DFT results

Compound  Symmetry  Functional  Energy change from FM to the most stable non-FM ordering [meV per magnetic atom]
Fe3MnN4  P-4m2  r²SCAN  -238
Mn2O5W  P-1  r²SCAN+U  -14